Simulation summary

r2SCAN gives orthorhombic SrMg$_{4}$Ge in No. 63 a smallest principal value of the phonon-limited resistivity tensor at 300 K of 10.84 μΩ·cm, a resistivity anisotropy ρ$_{max}$/ρ$_{min}$ of 17.02, a phonon contribution to the resistivity at 77 K (Ziman formula, r2SCAN meta-GGA) of 2.77 μΩ·cm, a phonon-limited temperature coefficient of resistivity α (r2SCAN, 300 K) of 0.367 % per K, an electron transport lifetime τ$_{tr}$ at 300 K (Drude model, r2SCAN) of 18.9 fs and a r2SCAN plasma frequency of 3.74 eV.